Computed values

| Formula | Space group | Method | Remark | Result |
|---|---|---|---|---|
| AlCu2PtSc4 | R-3m, No. 166 | DFT-r2SCAN | - | dNN(Sc–Cu) 2.73 Å; dNN(Sc–Pt) 2.75 Å; dNN(Sc–Al) 2.88 Å |
| nickel monophosphide | Pbca, No. 61 | r²SCAN + spin-orbit coupling | The undoped crystal's own electrons and holes change the coefficient by 10 μV/K or more up to 10²¹ per cm³ at 300 K, up to 10²¹ at 600 K and up to 10²¹ at 900 K, and the second set's often at heavier doping and lower temperature too. Those values, of which some even have their sign reversed, hang on the overlap, and on giving electrons and holes the same relaxation time. r2SCAN can close a real gap. HSE06 gives these bands no gap | σ/τ (undoped, 300 K) 130 ×10¹⁸ per Ω m s; σ/τ (undoped, 600 K) 140 ×10¹⁸ per Ω m s; σ/τ (undoped, 900 K) 140 ×10¹⁸ per Ω m s |